Calculated properties

At the r2SCAN level, Ru2CrAl (P4/mmm, #123) shows a unit cell volume (4 atoms) of 52.88 Å³ and a volume per atom of 13.22 Å³.
At the r2SCAN level, MoMnIr2 (P4/mmm, #123) (remark: doubtful) shows a unit cell volume (Z = 1) of 56.71 Å³.
According to r2SCAN, Ca(OCN)2 (Fdd2, #43) has a unit cell volume of 719.0 Å³, a number of formula units Z of 8 and a volume per atom of 12.84 Å³.
At the SevenNet-l3i5 (machine-learned potential) level, YGa4BN6 (P3m1, #156) shows a unit cell volume (Z = 1) of 141.0 Å³ and a volume per atom of 11.75 Å³.
According to vdW-DF-cx, PbBi2O4 (C2, #5) has a unit cell volume (56 atoms) of 975.0 Å³.
At the PBE level, Ni2In-type MnFeGe (P63/mmc) shows a unit cell volume (Z = 2) of 75.48 Å³ and a volume per atom of 12.58 Å³.
At the r2SCAN+U level, Na2BaWF8 (P-1) shows a unit cell volume (Z = 1) of 190.8 Å³ and a volume per atom of 15.90 Å³.
According to PBEsol, HfTaSi2 (P4/mmm) has a unit cell volume of 70.01 Å³ and a number of atoms in the cell of 4.
At the LDA level, wurtzite ZnS (P63mc, #186) shows a unit cell volume (4 atoms) of 74.85 Å³.
At the PET-OMAD-S (machine-learned potential) level, Ta2NbTiSi4 (Pmm2, #25) shows a unit cell volume (Z = 1) of 122.9 Å³.
At the vdW-DF-cx level, ZrNb (P4/nmm, #129) shows a unit cell volume of 79.49 Å³ and a number of formula units Z of 2.
According to SevenNet-0 (machine-learned potential), FeCo2 (C2/m) has a unit cell volume of 134.1 Å³ and a number of atoms in the cell of 12.
At the HSE06+D3 level, MnBr2 (P-3m1, #164) (remark: D3 may have made this false) shows a unit cell volume of 77.22 Å³, a number of atoms in the cell of 3 and a volume per atom of 25.74 Å³.
According to r2SCAN, KAlSbH (R3m, #160) has a unit cell volume (hexagonal axes) of 313.6 Å³, a number of formula units Z of 3 and a volume per atom of 26.13 Å³.
According to r2SCAN, millerite (NiS) (R3m) has a unit cell volume (hexagonal axes) of 244.4 Å³ and a number of atoms in the cell of 18.
According to optB88-vdW, α-MoSi2 has a unit cell volume of 83.68 Å³ and a number of formula units Z of 2.